Simulation summary

## SmErPt in Pnma, No. 62
r²SCAN results
remark: 4f moments left out
magnetic moment per formula unit: 0.00 μB

## Gd2CN2O2 in P-3m1, No. 164
r2SCAN0 results
remark: other calculations of this phase find no net moment
net magnetic moment: 14.0 μB/formula unit

## Co7Ni3 in Amm2, No. 38
r²SCAN results
total magnetic moment per formula unit: 15.05 μB

## CrTiTaC3 in Imm2, No. 44
HISS results
remark: another spin order may be lower
magnetic moment per formula unit: 2.76 μB

## SrMg2Ga2N4 in P4/m, No. 83
HSE06 results
net moment: 0.00 μB/formula unit

## cubic LaFeO3 in Pm-3m
PBEsol results
remark: another spin order may be lower
net moment: 2.95 μB/formula unit

## SnIBr (tin(II) bromide iodide) in Pnma, No. 62
optB86b-vdW results
total spin moment: 0.00 μB/formula unit

## WOsB in C2/m, No. 12
r²SCAN results
total spin moment: 0.00 μB per formula unit

## HfTiV2S8 in Cmm2, No. 35
r²SCAN results
remark: another spin order may be lower
magnetic moment per formula unit: 2.00 μB

## CoNi5 in P-62m, No. 189
HSE03 results
remark: doubtful: the run may have ended in a false, metastable or unconverged electronic or spin state
total magnetic moment: 6.22 μB/formula unit

## Y2O2(CO3) (yttrium oxycarbonate) in Cmcm, No. 63
r²SCAN results
net moment: 0.00 μB per formula unit

## Cu7InAl6O14 in R-3, No. 148
r²SCAN results
magnetic moment: 0.00 μB/formula unit

## RbPb3 in P63/mmc
r²SCAN results
magnetic moment per formula unit: 0.00 μB

## Pd3Se8 in P21
r²SCAN results
total magnetic moment: 0.00 μB per formula unit

## YCo2SiAs in I4mm, No. 107
r2SCAN+rVV10 results
remark: another spin order may be lower
total spin moment per formula unit: 1.42 μB

## TmV31C31H in Cm, No. 8
r²SCAN results
remark: 4f moments left out
total magnetic moment: 0.00 μB/formula unit